Calculated properties

Calculations on ordered CuGaSe0.5Te1.5 (C2) (biaxially strained by -1.2% in the (001) plane) with HSE06 yield a lowest optical phonon at the zone centre (negative if imaginary) of 57.92 cm⁻¹.
With PBEsol, we obtain for the W-Rh-Al compound WRhAl (P3112) a lowest optical phonon at the zone centre (negative if imaginary) of 88.19 cm⁻¹.
With PBEsol, we obtain for the La-Pd-Cu-Al compound La2PdCuAl4 (Amm2) a lowest optical phonon at the zone centre (negative if imaginary) of 84.91 cm⁻¹, an electron-phonon coupling constant λ of 0.316 and an electrons' mean free path at 300 K of 6.226 nm.
Calculations on the Mg-Hf-Ti compound MgHf2Ti (P4/mmm) with PET-MAD-S 1.6 (machine-learned potential) yield a lowest optical phonon at the zone centre (negative if imaginary) of 82.48 cm⁻¹.
With HSE06, we obtain for In2B2NSb3 (P3m1) a lowest optical phonon at the zone centre (negative if imaginary) of 28.47 cm⁻¹.
Calculations on the vanadium aluminum carbide V3AlC2 (P63/mmc) with HSE06 yield a lowest optical phonon at the zone centre (negative if imaginary) of 86.21 cm⁻¹.
With r2SCAN, we obtain for ordered Ga0.4Al0.6P0.8As0.2 (Imm2) (biaxially strained by -1.2% in the (010) plane) a lowest optical phonon at the zone centre (negative if imaginary) of 81.44 cm⁻¹, a mean electronic relative permittivity of 8.251 and a long-wavelength refractive index (mean over directions) of 2.873.
Calculations on the mercury thallium lead chloride HgTl2PbCl4 (C2/m) with PBEsol yield a lowest optical phonon at the zone centre (negative if imaginary) of 15.97 cm⁻¹, a mean electronic relative permittivity of 5.474 and a long-wavelength refractive index (mean over directions) of 2.340.
Calculations on ordered HfGe0.25Sn0.75 (P-43m) (fixed Pb4GeSn3 cell) with PET-OMat-S (machine-learned potential) yield a lowest optical phonon at the zone centre (negative if imaginary) of 32.20 cm⁻¹.
Calculations on Ba6Bi3IBr2 (C2/m) (fixed Sr6Bi3IBr2 cell) with PBEsol yield a lowest optical phonon at the zone centre (negative if imaginary) of 41.18 cm⁻¹.
With PBEsol, we obtain for the Cr-Co-Pt compound CrCoPt2 (P4/mmm) (remark: doubtful) a lowest optical phonon at the zone centre (negative if imaginary) of 111.3 cm⁻¹.
With r2SCAN, we obtain for CdZn3GeO6 (R3m) (fixed CdZn3SnO6 cell) a lowest optical phonon at the zone centre (negative if imaginary) of 45.16 cm⁻¹.